Computed values

compound; symmetry; functional; result
Rh2MoIn; P4/mmm; DFT-r2SCAN; "per-atom electron population of the occupied In(5p) states 2.2; normalized first moment of the occupied In 5p projected density of states about E_F -4.25 eV"
SrCr5Se8; Cm; DFT-r2SCAN; "per-atom electron population of the occupied Cr(3d) states 4.7; normalized first moment of the occupied Cr 3d projected density of states about E_F -2.81 eV; per-atom electron population of the occupied Se(4p) states 4.7; normalized first moment of the occupied Se 4p projected density of states about E_F -3.69 eV"
Y4GaSe2S; P2/m; DFT-r2SCAN; "per-atom electron population of the occupied Y(4d) states 2.0; per-atom electron population of the occupied Ga(4s) states 1.2; normalized first moment of the occupied Ga 4s projected density of states about E_F -6.20 eV; per-atom electron population of the occupied Ga(4p) states 2.5; normalized first moment of the occupied Ga 4p projected density of states about E_F -1.31 eV; per-atom electron population of the occupied Se(4p) states 4.6"
Sc8Ge3Te4S; R-3m; DFT-r2SCAN; "per-atom electron population of the occupied Sc(3d) states 1.8; normalized first moment of the occupied Sc 3d projected density of states about E_F -2.65 eV; per-atom electron population of the occupied Ge(4s) states 1.4; normalized first moment of the occupied Ge 4s projected density of states about E_F -8.63 eV; per-atom electron population of the occupied Ge(4p) states 3.4; normalized first moment of the occupied Ge 4p projected density of states about E_F -2.15 eV"
ferric arsenate (FeAsO4); Imma; r²SCAN+U; "per-atom electron population of the occupied O(2p) states 5.0; DOS-weighted average of E − E_VBM over occupied O 2p states -2.64 eV"
Pd2As2O7; C2/m; DFT-r2SCAN; "per-atom electron population of the occupied Pd(4d) states 8.5; DOS-weighted average of E − E_VBM over occupied Pd 4d states -1.52 eV; per-atom electron population of the occupied As(4s) states 0.5; DOS-weighted average of E − E_VBM over occupied As 4s states -10.25 eV; per-atom electron population of the occupied As(4p) states 1.2; DOS-weighted average of E − E_VBM over occupied As 4p states -6.38 eV"
Ca3Ni2In7; Cmmm; DFT-r2SCAN; "per-atom electron population of the occupied Ni(3d) states 8.9; normalized first moment of the occupied Ni 3d projected density of states about E_F -1.75 eV; per-atom electron population of the occupied In(5s) states 1.3; normalized first moment of the occupied In 5s projected density of states about E_F -5.41 eV; per-atom electron population of the occupied In(5p) states 2.4; normalized first moment of the occupied In 5p projected density of states about E_F -2.49 eV"
La2MnGe3; Pmm2; DFT-r2SCAN; "per-atom electron population of the occupied Ge(4s) states 1.4; normalized first moment of the occupied Ge 4s projected density of states about E_F -8.89 eV; per-atom electron population of the occupied Ge(4p) states 2.9; normalized first moment of the occupied Ge 4p projected density of states about E_F -2.92 eV"
C14H15ClO2S; P-1; r²SCAN+rVV10; "per-atom electron population of the occupied S(3p) states 2.8; DOS-weighted average of E − E_VBM over occupied S 3p states -4.89 eV; per-atom electron population of the occupied Cl(3p) states 5.1; DOS-weighted average of E − E_VBM over occupied Cl 3p states -3.32 eV"
Ba2AuZn6Ga; C2/m; DFT-r2SCAN; "per-atom electron population of the occupied Ga(4s) states 1.6; normalized first moment of the occupied Ga 4s projected density of states about E_F -6.47 eV; per-atom electron population of the occupied Ga(4p) states 3.7; normalized first moment of the occupied Ga 4p projected density of states about E_F -2.66 eV"
C13H14FNO6; P-1; r²SCAN+rVV10; "per-atom electron population of the occupied N(2p) states 2.0; DOS-weighted average of E − E_VBM over occupied N 2p states -7.62 eV; per-atom electron population of the occupied F(2p) states 5.3; DOS-weighted average of E − E_VBM over occupied F 2p states -4.73 eV"
SrSnBr4; C2/m; r²SCAN+rVV10; "per-atom electron population of the occupied Sn(5s) states 2.0; DOS-weighted average of E − E_VBM over occupied Sn 5s states -4.94 eV; per-atom electron population of the occupied Sn(5p) states 1.4; per-atom electron population of the occupied Br(4p) states 5.5; DOS-weighted average of E − E_VBM over occupied Br 4p states -2.24 eV"
Nb3Mn8Rh; P3m1; DFT-r2SCAN; "per-atom electron population of the occupied Nb(4d) states 4.4; normalized first moment of the occupied Nb 4d projected density of states about E_F -2.10 eV; per-atom electron population of the occupied Mn(3d) states 5.7; normalized first moment of the occupied Mn 3d projected density of states about E_F -2.99 eV; per-atom electron population of the occupied Rh(4d) states 8.3; normalized first moment of the occupied Rh 4d projected density of states about E_F -2.71 eV"
Pd6SnB2; C2/m; DFT-r2SCAN; "per-atom electron population of the occupied Pd(4d) states 9.2; normalized first moment of the occupied Pd 4d projected density of states about E_F -3.54 eV; per-atom electron population of the occupied Sn(5s) states 1.4; normalized first moment of the occupied Sn 5s projected density of states about E_F -7.78 eV; per-atom electron population of the occupied Sn(5p) states 2.5; normalized first moment of the occupied Sn 5p projected density of states about E_F -3.85 eV"
La2Co2Sn2C; C2/m; DFT-r2SCAN; "per-atom electron population of the occupied La(5d) states 2.1; normalized first moment of the occupied La 5d projected density of states about E_F -2.45 eV; per-atom electron population of the occupied La(4f) states 0.2; normalized first moment of the occupied La 4f projected density of states about E_F -1.78 eV; per-atom electron population of the occupied Co(3d) states 7.9; normalized first moment of the occupied Co 3d projected density of states about E_F -1.82 eV"
SrPt; Pnma; DFT-r2SCAN; "per-atom electron population of the occupied Pt(5d) states 9.5; normalized first moment of the occupied Pt 5d projected density of states about E_F -2.16 eV"
C4H6MnN6O3; P21/c; r²SCAN+rVV10; "per-atom electron population of the occupied Mn(3d) states 5.2; DOS-weighted average of E − E_VBM over occupied Mn 3d states -1.71 eV; per-atom electron population of the occupied C(2p) states 1.8; DOS-weighted average of E − E_VBM over occupied C 2p states -5.44 eV; per-atom electron population of the occupied O(2p) states 5.0; DOS-weighted average of E − E_VBM over occupied O 2p states -5.68 eV"
Bi2InNbO7; Imma; DFT-r2SCAN; "per-atom electron population of the occupied In(5p) states 0.7; DOS-weighted average of E − E_VBM over occupied In 5p states -3.32 eV; per-atom electron population of the occupied Nb(4d) states 2.5; DOS-weighted average of E − E_VBM over occupied Nb 4d states -4.08 eV; per-atom electron population of the occupied O(2p) states 4.9; DOS-weighted average of E − E_VBM over occupied O 2p states -2.52 eV"
SrPd2Bi2; C2/m; r²SCAN+rVV10; "per-atom electron population of the occupied Pd(4d) states 9.4; normalized first moment of the occupied Pd 4d projected density of states about E_F -3.08 eV; per-atom electron population of the occupied Bi(6s) states 1.8; normalized first moment of the occupied Bi 6s projected density of states about E_F -11.39 eV; per-atom electron population of the occupied Bi(6p) states 3.6; normalized first moment of the occupied Bi 6p projected density of states about E_F -3.21 eV"
TmPdIn; P-62m; DFT-r2SCAN; "per-atom electron population of the occupied Tm(5d) states 2.0; normalized first moment of the occupied Tm 5d projected density of states about E_F -2.38 eV; per-atom electron population of the occupied Pd(4d) states 9.3; normalized first moment of the occupied Pd 4d projected density of states about E_F -3.43 eV; per-atom electron population of the occupied In(5s) states 1.1; normalized first moment of the occupied In 5s projected density of states about E_F -5.93 eV"
Na2CaGe6O14; C2; DFT-r2SCAN; "per-atom electron population of the occupied Ge(4s) states 0.6; DOS-weighted average of E − E_VBM over occupied Ge 4s states -7.46 eV; per-atom electron population of the occupied Ge(4p) states 1.0; DOS-weighted average of E − E_VBM over occupied Ge 4p states -4.27 eV; per-atom electron population of the occupied O(2p) states 5.0; DOS-weighted average of E − E_VBM over occupied O 2p states -2.45 eV"
tetragonal SRO; I4/mcm; DFT-r2SCAN; "per-atom electron population of the occupied Ru(4d) states 5.9; normalized first moment of the occupied Ru 4d projected density of states about E_F -4.20 eV; per-atom electron population of the occupied O(2p) states 5.0; normalized first moment of the occupied O 2p projected density of states about E_F -4.49 eV"
K2NaMnF6; I4/mmm; r²SCAN+U; "per-atom electron population of the occupied K(3p) states 6.0; DOS-weighted average of E − E_VBM over occupied K 3p states -12.02 eV; per-atom electron population of the occupied Mn(3d) states 4.8; DOS-weighted average of E − E_VBM over occupied Mn 3d states -3.92 eV; per-atom electron population of the occupied F(2p) states 5.7; DOS-weighted average of E − E_VBM over occupied F 2p states -3.72 eV"
Ni2CuSb; Fm-3m; DFT-r2SCAN; "per-atom electron population of the occupied Sb(5p) states 3.8; normalized first moment of the occupied Sb 5p projected density of states about E_F -5.20 eV"
Ba3In3Sn; C2/m; DFT-r2SCAN; "per-atom electron population of the occupied Sn(5s) states 1.4; normalized first moment of the occupied Sn 5s projected density of states about E_F -7.34 eV; per-atom electron population of the occupied Sn(5p) states 3.2; normalized first moment of the occupied Sn 5p projected density of states about E_F -2.38 eV"
C6H18Cl4P2W; P21/c; r²SCAN+rVV10; "per-atom electron population of the occupied Cl(3p) states 5.4; DOS-weighted average of E − E_VBM over occupied Cl 3p states -3.28 eV"
Rb3CuHg2F9; C2/m; r²SCAN+U; "per-atom electron population of the occupied Rb(4p) states 6.0; DOS-weighted average of E − E_VBM over occupied Rb 4p states -8.89 eV; per-atom electron population of the occupied Cu(3d) states 9.1; DOS-weighted average of E − E_VBM over occupied Cu 3d states -3.23 eV; per-atom electron population of the occupied Hg(5d) states 9.9; DOS-weighted average of E − E_VBM over occupied Hg 5d states -4.70 eV"
(C6H8N4)I2; C2/m; r²SCAN+rVV10; "per-atom electron population of the occupied C(2p) states 2.7; DOS-weighted average of E − E_VBM over occupied C 2p states -5.83 eV; per-atom electron population of the occupied H(1s) states 0.6; DOS-weighted average of E − E_VBM over occupied H 1s states -8.37 eV; per-atom electron population of the occupied N(2p) states 3.2; DOS-weighted average of E − E_VBM over occupied N 2p states -7.30 eV"
TaPd12Sn3; P4/mmm; DFT-r2SCAN; "per-atom electron population of the occupied Sn(5p) states 2.4; normalized first moment of the occupied Sn 5p projected density of states about E_F -4.53 eV"
Y3SiN; Cmcm; DFT-r2SCAN; "per-atom electron population of the occupied Y(4d) states 1.9; normalized first moment of the occupied Y 4d projected density of states about E_F -2.18 eV; per-atom electron population of the occupied Si(3p) states 3.1; normalized first moment of the occupied Si 3p projected density of states about E_F -2.17 eV; per-atom electron population of the occupied N(2p) states 4.1; normalized first moment of the occupied N 2p projected density of states about E_F -3.55 eV"
Zn3Fe4Mo6O24; P-1; r²SCAN+U; "per-atom electron population of the occupied O(2p) states 4.9; DOS-weighted average of E − E_VBM over occupied O 2p states -4.90 eV"
PrSi2P6; Cmc21; DFT-r2SCAN; "per-atom electron population of the occupied Pr(5d) states 1.9; DOS-weighted average of E − E_VBM over occupied Pr 5d states -2.67 eV; per-atom electron population of the occupied Si(3p) states 2.4; per-atom electron population of the occupied P(3p) states 3.6; DOS-weighted average of E − E_VBM over occupied P 3p states -3.50 eV"